AgScSe2 (P-3m1), carriers: holes
functional: PBEsol, with HSE06's band energies
percentage of hole resistivity due to acoustic phonon scattering (rounded to the nearest 5%): 0.00 %
HSE06 valence-band density-of-states mass: 0.32 mₑ